According to hybrid DFT (HSE06), Dy2ZnS4 in Pnma has a high-frequency dielectric constant of 5.23, a refractive index n of 2.29, an optical anisotropy Δn of 0.013, a sub-gap reflectivity R of 0.153 and an optical polarizability of 23.4 Å³ per formula unit. According to DFT (PBE), Sm-211 (BaSm₂CuO₅) has a high-frequency dielectric constant of 6.60. At the hybrid DFT (HSE06) level, BaLa2CoS5 in I4/mcm shows a high-frequency dielectric constant of 6.27, a refractive index n of 2.50, an optical anisotropy Δn of 0.029, a sub-gap reflectivity R of 0.184 and an optical polarizability of 33.0 Å³ per formula unit. According to DFT (r2SCAN), ZnHfO₃ in R-3c (remark: has imaginary modes) has a high-frequency dielectric constant of 4.38, a refractive index n of 2.09, an optical anisotropy Δn of 0.047, a sub-gap reflectivity R of 0.125, an optical polarizability of 7.46 Å³ per formula unit and an ω_LO,max of 692 1/cm. At the hybrid DFT (HSE06) level, SrCaO₂ in R-3m shows a high-frequency dielectric constant of 3.37, a refractive index n of 1.84, an optical anisotropy Δn of 0.001, a sub-gap reflectivity R of 0.087 and an optical polarizability of 6.51 Å³ per formula unit. According to hybrid DFT (HSE06), Sr2Pt3O8 in R-3m has a high-frequency dielectric constant of 4.70, a refractive index n of 2.17, an optical anisotropy Δn of 0.501, a sub-gap reflectivity R of 0.136 and an optical polarizability of 24.5 Å³ per formula unit. At the hybrid DFT (HSE06) level, KYGeS₄ in P2₁ shows a high-frequency dielectric constant of 4.39, a refractive index n of 2.10, an optical anisotropy Δn of 0.269, a sub-gap reflectivity R of 0.125 and an optical polarizability of 22.0 Å³ per formula unit. According to r2SCAN and r2SCAN+rVV10, CsTmZnSe3 in Cmcm has a high-frequency dielectric constant of 5.05, a phonon contribution to the static permittivity of 5.22, a refractive index n of 2.25, an optical anisotropy Δn of 0.300, a sub-gap reflectivity R of 0.147 and an optical polarizability of 23.8 Å³ per formula unit. According to DFT (PBE), lithium triniobate (LiNb₃O₈) in P2₁/c has a high-frequency dielectric constant of 5.50. At the r2SCAN+U and HSE06 level, CaCr₂(PO₄)₂ in P-1 shows a high-frequency dielectric constant of 2.94, a phonon contribution to the static permittivity of 6.01, a refractive index n of 1.71, an optical anisotropy Δn of 0.026, a sub-gap reflectivity R of 0.069 and an optical polarizability of 15.0 Å³ per formula unit. At the hybrid DFT (HSE06) level, Ag₅ScF₈ in C2 shows a high-frequency dielectric constant of 2.85, a refractive index n of 1.69, an optical anisotropy Δn of 0.051, a sub-gap reflectivity R of 0.066 and an optical polarizability of 18.6 Å³ per formula unit. According to hybrid DFT (HSE06), Er₃O₂F₅ in Pnma has a high-frequency dielectric constant of 2.81, a refractive index n of 1.68, an optical anisotropy Δn of 0.045, a sub-gap reflectivity R of 0.064 and an optical polarizability of 11.1 Å³ per formula unit. According to hybrid DFT (HSE06), MnGa₂F₆ in C2/c has a high-frequency dielectric constant of 2.32, a refractive index n of 1.52, an optical anisotropy Δn of 0.055, a sub-gap reflectivity R of 0.043 and an optical polarizability of 9.83 Å³ per formula unit. According to hybrid DFT (HSE06), Tb(HCO2)3 in R3m has a high-frequency dielectric constant of 2.86, a refractive index n of 1.69, an optical anisotropy Δn of 0.018, a sub-gap reflectivity R of 0.066 and an optical polarizability of 11.3 Å³ per formula unit. Measurements on MnO2 (P42/mnm) find a refractive index of 2.4 (pyrolusite, at 589 nm). According to hybrid DFT (HSE06), beta-MnO2 in P42/mnm has a high-frequency dielectric constant of 8.50, a refractive index n of 2.92, an optical anisotropy Δn of 0.203, a sub-gap reflectivity R of 0.239 and an optical polarizability of 4.73 Å³ per formula unit. At the r2SCAN+U and HSE06 level, LiCoPO4 in Pnma shows a high-frequency dielectric constant of 2.93, a phonon contribution to the static permittivity of 5.04, a refractive index n of 1.71, an optical anisotropy Δn of 0.011, a sub-gap reflectivity R of 0.069 and an optical polarizability of 6.63 Å³ per formula unit. According to hybrid DFT (HSE06), rhenium trioxide fluoride (ReO₃F) in P2/c has a high-frequency dielectric constant of 3.23, a refractive index n of 1.80, an optical anisotropy Δn of 0.151, a sub-gap reflectivity R of 0.081 and an optical polarizability of 6.87 Å³ per formula unit. At the DFT (r2SCAN) level, AgZrF₅ in Immm (remark: has imaginary modes) shows a high-frequency dielectric constant of 2.28, a phonon contribution to the static permittivity of 7.73, a refractive index n of 1.51, an optical anisotropy Δn of 0.046, a sub-gap reflectivity R of 0.041 and an optical polarizability of 8.93 Å³ per formula unit. At the r2SCAN+U and HSE06 level, dicobalt chloride trihydroxide (Co₂(OH)₃Cl) in C2/m shows a high-frequency dielectric constant of 3.03, a phonon contribution to the static permittivity of 2.75, a refractive index n of 1.74, an optical anisotropy Δn of 0.032, a sub-gap reflectivity R of 0.073 and an optical polarizability of 9.46 Å³ per formula unit. At the r2SCAN0 level, SrGa₄O₇ in C2/c shows a high-frequency dielectric constant of 2.86, a lowest optical phonon frequency at Γ of 78 1/cm and an ω_max(Γ) with LO–TO splitting of 891 1/cm. At the r2SCAN and r2SCAN+rVV10 level, AuInSe₂ in I-42m shows a high-frequency dielectric constant of 6.92, a phonon contribution to the static permittivity of 3.42, a refractive index n of 2.63, an optical anisotropy Δn of 0.156, a sub-gap reflectivity R of 0.202 and an optical polarizability of 17.6 Å³ per formula unit. At the hybrid DFT (HSE06) level, Y₃ZrO₆ in R-3 shows a high-frequency dielectric constant of 6.07, a refractive index n of 2.46, an optical anisotropy Δn of 0.912, a sub-gap reflectivity R of 0.178 and an optical polarizability of 21.7 Å³ per formula unit. According to r2SCAN+U and HSE06, Ni₂GaSbO₆ in R3 has a high-frequency dielectric constant of 4.23, a phonon contribution to the static permittivity of 6.78, a refractive index n of 2.06, an optical anisotropy Δn of 0.014, a sub-gap reflectivity R of 0.120 and an optical polarizability of 12.8 Å³ per formula unit. According to r2SCAN and r2SCAN+rVV10, Sr₂YAlTe₅ in Cmc2₁ has a high-frequency dielectric constant of 6.99, a phonon contribution to the static permittivity of 7.02, a refractive index n of 2.64, an optical anisotropy Δn of 0.086, a sub-gap reflectivity R of 0.203 and an optical polarizability of 47.4 Å³ per formula unit. At the DFT (r2SCAN) level, ZnBeSe₂ in Cm shows a high-frequency dielectric constant of 5.99, a phonon contribution to the static permittivity of 2.64, a refractive index n of 2.45, an optical anisotropy Δn of 0.028, a sub-gap reflectivity R of 0.176 and an optical polarizability of 11.8 Å³ per formula unit. According to DFT (r2SCAN), Ti2Sn3O10 in Cmm2 has a high-frequency dielectric constant of 5.03, a lowest optical phonon frequency at Γ of 35 1/cm, an ω_max(Γ) with LO–TO splitting of 781 1/cm and a mean wavenumber of the polar vibrational modes of 44 1/cm. At the DFT (r2SCAN) level, BaZnTeO₅ in C2/c (remark: has imaginary modes) shows a high-frequency dielectric constant of 3.77, a refractive index n of 1.94, an optical anisotropy Δn of 0.079, a sub-gap reflectivity R of 0.103, an optical polarizability of 13.2 Å³ per formula unit and an ω_LO,max of 771 1/cm. According to hybrid DFT (HSE06), Ca₃Ag₂F₈ in P2/m has a high-frequency dielectric constant of 2.05, a refractive index n of 1.43, an optical anisotropy Δn of 0.024, a sub-gap reflectivity R of 0.031 and an optical polarizability of 14.5 Å³ per formula unit. At the hybrid DFT (HSE06) level, nickel(II) tellurite (NiTeO₃) in Pnma shows a high-frequency dielectric constant of 5.04, a refractive index n of 2.24, an optical anisotropy Δn of 0.156, a sub-gap reflectivity R of 0.147 and an optical polarizability of 8.04 Å³ per formula unit. According to hybrid DFT (HSE06), SrNbVO₆ in P3 has a high-frequency dielectric constant of 4.03, a refractive index n of 2.01, an optical anisotropy Δn of 0.404, a sub-gap reflectivity R of 0.112 and an optical polarizability of 14.8 Å³ per formula unit. According to DFT (r2SCAN), Cu₂HgSiTe₃S in Cm has a high-frequency dielectric constant of 12.22. According to DFT (r2SCAN), magnesium tellurite (MgTeO₃) in Pnma has a high-frequency dielectric constant of 4.32, a phonon contribution to the static permittivity of 10.3, a refractive index n of 2.08, an optical anisotropy Δn of 0.189, a sub-gap reflectivity R of 0.123 and an optical polarizability of 7.60 Å³ per formula unit.